With HSE06+BSE, we obtain for PdF2-type magnesium difluoride (at 2 GPa) a ground-state direct-exciton binding energy of 1.476 eV, a lowest bright exciton energy of 8.095 eV and an index of refraction at 589 nm (excitons included) of 1.455. In the lab, MgF2 (P42/mnm) at ambient pressure shows a refractive index of 1.385 (at 546 nm).
With HSE06+BSE, we obtain for tetragonal TiSiO₄ (titanium orthosilicate) (space group I4₁/a, tetragonal) a ground-state direct-exciton binding energy of 0.629 eV, a lowest bright exciton energy of 3.588 eV and an index of refraction at 589 nm (excitons included) of 2.397.
With HSE06+BSE, we obtain for orthorhombic Mg₂SbPO₆ (space group Cmcm, orthorhombic) a ground-state direct-exciton binding energy of 1.090 eV and an index of refraction at 589 nm (excitons included) of 1.901.
With HSE06+BSE, we obtain for scheelite-type HfSiO4 (space group I41/a) (+1.2% biaxial strain in the (110) plane) a ground-state direct-exciton binding energy of 0.879 eV, a lowest bright exciton energy of 5.914 eV and an index of refraction at 589 nm (excitons included) of 2.055.